crystal, system, theory, remark, result
a-O57.14Al28.57Mg14.29, "Rh substitutional on Mg (Rh_Mg), mean over sites", hybrid DFT (HSE06), this method missed its lab check; a learned potential made the glass, "vertical charge transition level above the VBM, charge +2 to +1 1.89 eV; vertical transition level (+2 → +1), depth below the conduction band minimum 3.29 eV; vertical charge transition level above the VBM, charge +1 to 0 4.30 eV; vertical transition level (+1 → 0), depth below the conduction band minimum 0.87 eV; vertical charge transition level above the VBM, charge 0 to +1 0.70 eV; vertical transition level (0 → +1), depth below the conduction band minimum 4.47 eV"
a-O63.64La18.18Hf18.18, "Ru substitutional on Hf (Ru_Hf), mean over sites", hybrid DFT (HSE06), this method missed its lab check; a learned potential made the glass, "vertical charge transition level above the VBM, charge 0 to -1 3.88 eV; vertical transition level (0 → -1), depth below the conduction band minimum 1.45 eV; vertical charge transition level above the VBM, charge -1 to 0 1.68 eV; vertical transition level (-1 → 0), depth below the conduction band minimum 3.65 eV; vertical charge transition level above the VBM, charge -1 to -2 4.54 eV; vertical transition level (-1 → -2), depth below the conduction band minimum 0.79 eV"
amorphous Nb2O5, "H on O's site, mean over sites", hybrid DFT (HSE06), this method missed its lab check; a learned potential made the glass, "vertical charge transition level above the VBM, charge 0 to +1 2.77 eV; vertical transition level (0 → +1), depth below the conduction band minimum 1.54 eV"
non-crystalline Al2HfO5, "Bi on the Al site, site average", hybrid DFT (HSE06), this method missed its lab check; a learned potential made the glass; only 1 of 6 sites gave a value, "vertical charge transition level above the VBM, charge 0 to -1 5.17 eV; vertical transition level (0 → -1), depth below the conduction band minimum 0.56 eV"
a-O60Sr20Ti20, "C interstitial (C_i), mean over sites", hybrid DFT (HSE06), this method missed its lab check; a learned potential made the glass, "vertical charge transition level above the VBM, charge -1 to -2 4.75 eV; vertical transition level (-1 → -2), depth below the conduction band minimum 0.06 eV; vertical charge transition level above the VBM, charge -2 to -1 2.69 eV; vertical transition level (-2 → -1), depth below the conduction band minimum 2.11 eV"
amorphous Ga2O3, "Gd on Ga's site, mean over sites", hybrid DFT (HSE06), this method missed its lab check; a learned potential made the glass, "vertical charge transition level above the VBM, charge +1 to 0 2.57 eV; vertical transition level (+1 → 0), depth below the conduction band minimum 1.15 eV"
a-N57.14Si42.86, "Cl substitutional on N (Cl_N), mean over sites", hybrid DFT (HSE06), this method missed its lab check in oxides; a learned potential made the glass; only 1 of 6 sites gave a value, "vertical charge transition level above the VBM, charge 0 to +1 -0.13 eV; vertical transition level (0 → +1), depth below the conduction band minimum 4.56 eV; vertical charge transition level above the VBM, charge -1 to 0 0.56 eV; vertical transition level (-1 → 0), depth below the conduction band minimum 3.63 eV"